Simulation summary

| Crystal | Space group | Case | Method | Third-order force as a percentage of the second-order force for classical thermal displacements | Four-phonon scattering as a percentage of all scattering of heat-carrying phonons | 100 × κ_C/(κ_P + κ_C) |
|---|---|---|---|---|---|---|
| Mg3HgSe4 | Pmn21, #31 | 300 K | r²SCAN+rVV10 | 25 | 22 | 6 |
| DyWB4 | Pbam, #55 | 300 K | r2SCAN | 11 | 2 | 1 |
| RhAsTe | P213 | at 300 K | r2SCAN | 12 | 5 | 1 |
| AgAlSnSe4 | I-4, #82 | 300 K | r²SCAN+rVV10 | 19 | 19 | 3 |
| indium oxide (In2O3) | Pbca, #61 | 600 K | r2SCAN | 22 | 7 | 17 |
| BiCrSnO6 | P42nm, #102 | 300 K | r²SCAN+U | 14 | 4 | 2 |
| spinel CoRh2S4 | - | 600 K | r2SCAN | 22 | 8 | 2 |
| CaY2Te2Se2 | P2/m, #10 | 600 K | r²SCAN+rVV10 | 27 | 12 | 8 |
| Ba2Sr2Fe4O11 | Cmmm, #65 | 600 K | r²SCAN+U | 24 | 12 | 34 |
| Mg2GaSbO6 | R3 | at 300 K | r2SCAN | 14 | 4 | 2 |
| Ag2PdO2 | Immm, #71 | 300 K | r2SCAN | 22 | 24 | 5 |
| Na3La9O3(BO3)8 | P-62m, #189 | 300 K | r2SCAN | 13 | 6 | 25 |
| CaAg2O4 | I41/a, #88 | 300 K | r2SCAN | 16 | 4 | 3 |
| Cu2ScCrO4 | P-3m1, #164 | 300 K | r²SCAN+U | 17 | 13 | 1 |
| LaAgTe2 | P21/c | at 300 K | r²SCAN+rVV10 | 22 | 10 | 18 |
| CaSnO2S | P4mm, #99 | 600 K | r2SCAN | 24 | 10 | 4 |